compound	symmetry	system	functional	Os isomer shift relative to a ¹⁸⁹Ir source [mm/s]
Sr2LuOsO6	P21/c	189Os Mössbauer parameters	r2SCAN	-0.11
NaY2OsO6	P21/c	189Os Mössbauer spectrum	r2SCAN	-0.18